r²SCAN run on Na3BP2 (space group P21/c), self-trapped hole (remark: no self-trapped carrier was found) finished: trapping energy = 0.00 eV
r²SCAN run on ZrTeO5 (space group C2/c) finished: shear modulus = 109 GPa, Young's modulus = 277 GPa, Poisson ratio = 0.27, density = 5.61 g/cm³, hydrostatic bulk modulus = 202 GPa, universal anisotropy index = 2.3
r²SCAN run on CaLa2Ni3Pt6 (space group R-3m) finished: quadrupole coupling size (La) = 7.88 MHz, highest NQR line (La) = 1.69 MHz
r²SCAN run on V4CH3 (space group R-3m) finished: states at the Fermi level per eV per atom of its element (V 3d) = 1.04, states at the Fermi level per eV per atom of its element (C 2p) = 0.067, states at the Fermi level per eV per atom of its element (H 1s) = 0.004
r2SCAN+rVV10 shifted to the HSE06 gap run on RbUOCl4 (space group C2/m) finished: refractive index at 589 nm (along b) = 1.79, refractive index at 589 nm (nearly perpendicular to the bc plane) = 1.80, refractive index at 589 nm (at 4° from c) = 1.86
r2SCAN+U run on CaNi2Fe(PO4)3 (space group Imma) (remark: without LO-TO splitting) finished: highest zone-center phonon = 1116 cm-1
r²SCAN run on Na2Cu(SO4)2·2H2O (space group P21/c), (100) surface, ending in half a plane of CuO2 over H finished: outer atoms move out from slab middle (O) = -0.15 Å, outer atoms move out from slab middle (Cu) = -0.46 Å
r²SCAN run on CuSe2 (space group P63/mmc) finished: mean Bader basin volume (Cu) = 12.3 Å³, mean Bader basin volume (Se) = 24.9 Å³